Compound & Space group & Functional & Remark & Theoretical electronic band gap [eV] \\
\hline
monoclinic Ce$_2$O$_{12}$W$_3$ & C2/c & hybrid DFT (HSE06) & - & 3.07 \\
tetragonal Cu$_2$NbNdO$_8$Ra$_2$ & P4/mmm & hybrid DFT (HSE06) & 4f levels left out & 2.50 \\